Computed values

Calculations on Na4MgIn2GeSe2S6 (space group P2/m) with r2SCANh yield a unit cell volume (16 atoms) of 332.0 Å³. Calculations on SnPb3TeSe3 (space group Cm) with DFT-PBEsol yield a unit cell volume of 485.8 Å³, a number of atoms in the cell of 16 and a volume per atom of 30.36 Å³. Calculations on Ca3Ti2O7 (space group I4/mmm) with DFT-r2SCAN yield a cell volume V (24 atoms) of 287.5 Å³ and a volume per atom of 11.98 Å³. Calculations on Ba<sub>2</sub>ScTaO<sub>6</sub> (space group Amm2, no. 38) with DFT-PBE yield a volume of the conventional unit cell of 290.4 Å³, a number of formula units Z of 2 and a volume per atom of 14.52 Å³. Calculations on Zr<sub>4</sub>NiGe (space group I422, no. 97) with MACE-MPA-0 (machine-learned potential) yield a unit cell volume of 233.8 Å³, a number of formula units Z of 2 and a volume per atom of 19.48 Å³. With DFT-PBEsol, we obtain for ZnPInS<sub>4</sub> (space group Imma, no. 74) a conventional cell volume (Z = 4) of 551.6 Å³. Calculations on Sr2MgReO6 (space group I4/m) with DFT-r2SCAN yield a conventional cell volume of 246.1 Å³ and a number of atoms in the cell of 20. With DFT-r2SCAN, we obtain for Dy<sub>4</sub>RhCd (space group F-43m, no. 216) a cell volume V of 2468 Å³, a number of atoms in the cell of 96 and a volume per atom of 25.71 Å³.